Q: What does r2SCAN+rVV10 shifted to the HSE06 gap give for HgIn5Br6 in C2/m, no. 12?
A: The refractive index at 589 nm (at 49° from a) is 2.24, the refractive index at 589 nm (at 36° from c) is 2.73 and the refractive index at 589 nm (along b) is 3.27.

Q: What does PBEsol+SOC give for an iron-for-cobalt substitution (Fe_Co) (3-fold site) in CoAg in P-3m1, no. 164 (25% Fe-doped)?
A: The density of states within about 0.4 eV of the Fermi level is 0.998 states/eV per atom, the net spin moment of the cell is 7.893 μB, the largest spin moment on one atom is 2.699 μB and the largest orbital moment on one atom, in size is 0.117 μB.

Q: What does PBEsol give for Cu2HgSiSSe3 in Cm, no. 8?
A: The energy of formation is -0.3 eV/atom.

Task: estimate the r2SCAN result for YAg6In6 in Immm, no. 71.
Answer: mean Bader charge (Y) 1.58 e, mean Bader charge (Ag) -0.34 e and mean Bader charge (In) 0.08 e

Q: What does r2SCAN+rVV10 give for amorphous Hf59Al41 oxynitride with 46% N (remark: a learned potential made the glass)?
A: The harmonic heat capacity (100 K) is 0.121 J/(g K), the harmonic heat capacity (150 K) is 0.185 J/(g K), the harmonic heat capacity (200 K) is 0.239 J/(g K), the harmonic heat capacity (250 K) is 0.282 J/(g K), the harmonic heat capacity (300 K) is 0.315 J/(g K) and the harmonic heat capacity (400 K) is 0.359 J/(g K).

Q: What does r2SCAN + SOC give for holes in Sr3Se2S in P-3m1, no. 164?
A: The Seebeck coefficient at 300 K (doping 1e+18 per cm³) is 488 μV/K, the Seebeck coefficient at 300 K (doping 1e+19 per cm³) is 298 μV/K, the Seebeck coefficient at 300 K (doping 1e+20 per cm³) is 140 μV/K and the Seebeck coefficient at 300 K (doping 1e+21 per cm³) is 34 μV/K.

Task: estimate the HSE06 result for interstitial germanium (Ge_i) in scheelite ZrGeO4 (remark: further charges may be stable).
Answer: transition level above valence band (+4/+2) 3.68 eV, transition level below conduction band (+4/+2) 2.09 eV, transition level above valence band (+2/0) 4.00 eV and transition level below conduction band (+2/0) 1.78 eV

Q: What does PBEsol give for BaPdPt2O6 in Cmmm, no. 65?
A: The volume is 13 Å³/atom.

Q: What does r2SCAN+rVV10 give for NaInGeSe4 in P21/c, no. 14?
A: The volume is 29 Å³/atom.

Q: What does r2SCAN give for Ca2AuGa2 in C2/m (remark: metallic, and in good metals electrons carry most of the heat)?
A: The bulk over shear modulus is 2.29, the longitudinal sound speed is 3.85 km/s, the transverse sound speed is 2.02 km/s, the mean sound speed is 2.26 km/s, the Debye temperature is 236 K and the minimum lattice thermal conductivity is 0.54 W/(m K).

Task: estimate the r2SCAN result for perovskite NaOsO3 (remark: without LO-TO splitting).
Answer: top optical phonon 810 cm-1

Task: estimate the DD-RSH-CAM result for N on O's site in SrLaInO4 in Pca21 (site 4a at 0.03 0.95 0.69) (remark: further charges may be stable).
Answer: transition level above valence band (+3/0) 1.96 eV, transition level below conduction band (+3/0) 3.55 eV, transition level above valence band (0/-1) 2.83 eV and transition level below conduction band (0/-1) 2.68 eV

Task: estimate the r2SCAN+rVV10 result for Tl2Cr2SnSe6 in C2/m.
Answer: Curie Weiss temperature 57 K

Q: What does r2SCAN give for Co2O(PO4) in P4122, no. 91?
A: The largest altermagnetic splitting is 0.38 eV, the mean altermagnetic splitting is 0.070 eV and the lead of the best altermagnetic order over the best other is 39.1 meV per magnetic atom.

Task: estimate the mBJ result for Rb2MnF4 in Fmmm, no. 69.
Answer: net moment 0.0 μB/atom

Q: What does r2SCAN give for Lu17Al15O48 in P-1, no. 2?
A: The electron self-trapping energy is 0.96 eV.

Q: What does r2SCAN give for Ru2B3 in P63/mmc, no. 194?
A: The phonon-limited resistivity at 300 K is 5 μΩ cm.

Task: estimate the r2SCAN result for Cu2ZnSiS2Se2 in Fmm2, no. 42 (biaxial ε_∥ = -1%, (001) plane).
Answer: theoretical smallest direct gap 1.282 eV

Task: estimate the r2SCAN+U result for CaVMoO6 in Cc, no. 9.
Answer: effective density of valence states at 300 K 1.1e+21 per cm³, distance to the next valence band of its spin 0.00 eV and distance to the valence top of the other spin 1.93 eV

Q: What does r2SCAN give for the (100) surface of Sr4Ca5 in I4/mmm (ending in half a plane of Sr2Ca over 2 Ca)?
A: The outer atoms move out from slab middle (Sr) is -0.10 Å and the outer atoms move out from slab middle (Ca) is -0.16 Å.

Task: estimate the r2SCAN result for SrMg6Sn2 in P4/mmm, no. 123.
Answer: field gradient Vzz (Sr) 1.33 ×10²¹ V/m², field gradient's asymmetry (Sr) 0.00, quadrupole coupling size (Sr) 9.79 MHz, highest NQR line (Sr) 1.63 MHz, field gradient Vzz (Sn) 16.3 ×10²¹ V/m² and field gradient's asymmetry (Sn) 0.00

Q: What does r2SCAN give for the (001) surface plane of TlCuTiTe3 in P21/m, no. 11?
A: The surface energy is 0.2 J/m2.

Task: estimate the r2SCAN result for a hydrogen interstitial defect (H_i) in melt-quenched amorphous Y2O3 (mean of the individual site values, E_F at the valence band top, Δμ = 0 relative to the H2 molecule) (remark: the same calculation in HSE06 failed its lab check; a learned potential made the glass).
Answer: formation energy (charge +1) -2.39 eV, formation energy (charge 0) 1.51 eV and formation energy (charge -1) 2.89 eV

Task: estimate the r2SCAN+rVV10 result for Ag2In2SeS3 in C2, no. 5.
Answer: field gradient Vzz (Ag) 4.01 ×10²¹ V/m², field gradient's asymmetry (Ag) 0.53, field gradient Vzz (In) 0.73 ×10²¹ V/m², field gradient's asymmetry (In) 0.29, quadrupole coupling size (In) 13.6 MHz and highest NQR line (In) 2.26 MHz

Task: estimate the r2SCAN result for AgInSn3 in C2/m, no. 12.
Answer: volume 26 Å³/atom

Q: What does r2SCAN+rVV10 give for SiSe2 in P21/c, no. 14?
A: The field gradient Vzz (Si) is 0.59 ×10²¹ V/m² and the field gradient's asymmetry (Si) is 0.19.

Q: What does r2SCAN give for Li2Rh2GeO6 in C2/m, no. 12?
A: The energy above hull is 48 meV/atom, the cohesive energy is 4.72 eV/atom and the density is 5.83 g/cm³.

Q: What does r2SCAN give for the (111) surface plane of β-pyrochlore RbOs2O6 (a half-occupied layer of Os termination above Rb)?
A: The surface energy is 0.8 J/m2.

Task: estimate the r2SCAN result for Ti3ZnIn in C2/m, no. 12.
Answer: mean Bader basin volume (Ti) 14.2 Å³, mean Bader basin volume (Zn) 20.0 Å³ and mean Bader basin volume (In) 24.7 Å³

Task: estimate the r2SCAN+U result for RbNiAsF6 in P3, no. 143.
Answer: theoretical least direct gap 4.38 eV

Q: What does r2SCAN with HSE06 band edges give for Cl on O's site in La2SiO5 in P21/c (site 4e at 0.11 0.13 0.95, in the growth that favours it most)?
A: The formation energy with Fermi level in mid gap is 1.04 eV.

Q: What does r2SCAN give for Ca3Ag2Ge4 in C2/m, no. 12?
A: The nearest neighbours (Ge–Ge) is 2.51 Å, the nearest neighbours (Ag–Ge) is 2.59 Å and the nearest neighbours (Ca–Ge) is 3.01 Å.